{"compound": "trigonal RaBa3Ta2O9", "space_group": "P-3m1", "method": "HSE", "magnetic moment [μ_B/atom]": 0.0}
{"compound": "VCl2·2H2O", "space_group": "C2/m", "method": "GGA-PBE", "magnetic moment [μ_B/atom]": 0.0}
{"compound": "BiAlB2S6", "space_group": "P1", "method": "r2SCAN+rVV10", "magnetic moment [μ_B/atom]": 0.0}
{"compound": "MnCrSbO6", "space_group": "P312", "method": "r²SCAN", "magnetic moment [μ_B/atom]": 0.0}